Computed values

Within r²SCAN+rVV10, the (10-12) surface of Y3As2Te in P-3m1 (ending in Y over YAs2Te) is found to have an outer atoms move out from slab middle (Y) of -0.21 Å.